Simulation summary

Crystal & Symmetry & Theory & Remark & Total spin moment per formula unit [μB] \\
\hline
Bi₂Ru₂Y₇ & Imm2 & r2SCAN meta-GGA & - & 0.00 \\
bismuth sulfide iodide (BiSI) & P3m1 & r²SCAN+rVV10 & - & 0.00 \\
SrSeF & Cmce & vdW-DF3-opt2 & - & 0.00 \\
TaInTl₂S₅ & P1̄ & r2SCAN meta-GGA & - & 0.00 \\
CdVI₄ & C2/m & rVV10 & other calculations of this phase find no net moment & 3.0 \\
Co2MnGe & Fm-3m & r2SCAN meta-GGA & - & 5.02 \\
W₃PbO₉ & Cmcm & r2SCAN meta-GGA & - & 0.00 \\
FeNi₂Cl₆ & P4₂/mnm & r²SCAN+U & - & 0.00 \\
AgTlS & Pnma & r2SCAN meta-GGA & - & 0.00 \\
MgPH & Ama2 & r2SCAN meta-GGA & - & 0.00 \\
Mn₂BaO₃ & Cmmm & GGA-PBE & another spin order may be lower & 7.45 \\
CsO3 & P21/m & r2SCAN meta-GGA & - & 0.00 \\
ThCs₂I₃Cl₃ & P31m & r2SCAN meta-GGA & - & 0.00 \\
B19 AuTi & Pmma & AM05 & doubtful: the result may owe much to the strain of another method's geometry; other calculations of this phase find no net moment & 0.53 \\
MnCoPtAl & F-43m & HSE06 hybrid DFT & - & 5.24 \\
Mn₂Ta Laves phase & - & GGA-PBEsol & - & 0.27 \\